r2SCAN+rVV10 with HSE06 band edges predicts that N substituting for Se in Na3SiSe4 in P21/c, #14 (Wyckoff site 4e at 0.48, 0.15, 0.22, growth conditions giving the lowest defect formation energy) has a formation energy with Fermi level in mid gap of 2.74 eV. r2SCAN+rVV10 with HSE06 band edges predicts that Si substituting for As in cadmium diarsenide in I4122, #98 (at the allowed chemical potentials that minimize its formation energy) has a formation energy with Fermi level in mid gap of 1.35 eV. r2SCAN with HSE06 band edges predicts that antisite Ga on the Al sublattice in AlGaCu2Se4 in I-42m, #121 (at the allowed chemical potentials that minimize its formation energy) has a formation energy with Fermi level in mid gap of -0.01 eV. r2SCAN with HSE06 band edges predicts that a vacant Ca site in Zr3Ca2O8 in C2/m, #12 (at the allowed chemical potentials that minimize its formation energy) (remark: further charges may be stable) has a formation energy with Fermi level in mid gap of 2.22 eV. r2SCAN with HSE06 band edges gives B on Ge's site in GeSi3 in P-4m2 (in the growth that favours it most) a formation energy with Fermi level in mid gap of 0.66 eV. r2SCAN+rVV10 with HSE06 band edges predicts that Sn substituting for In in InAsSe3 in Cmc21, #36 (at the allowed chemical potentials that minimize its formation energy) (remark: further charges may be stable) has a formation energy with Fermi level in mid gap of 0.24 eV.